Calculated properties

crystal & method & valence offset (film less substrate) [eV] & conduction offset (film less substrate) [eV] \\
\hline
Sr$_2$TiO$_4$(001)/BiCuS$_2$(001) junction & r²SCAN+rVV10 with HSE06 band edges & -0.602 & 1.73 \\